DFT results

With r²SCAN, for the best-conducting or the mean polarisation, we obtain for Y2Au (space group Pnma) (remark: above a zero of ε1 at 0.69 eV that is too damped to count) a lowest plasmon energy (best-conducting or mean polarization) of 12.56 eV.
With r²SCAN, for the best-conducting or the mean polarisation, we obtain for MgNiSi (space group Pnma, no. 62) (remark: above a zero of ε1 at 2.61 eV that is too damped to count) a lowest plasmon energy (best-conducting or mean polarization) of 17.32 eV.